Computed values

At the r2SCAN+rVV10 level, TiO(201̄) on top of InAs(110) (remark: this method failed a lab check: work of separation) shows an ideal work of separation (W_sep) of 1.71 J/m².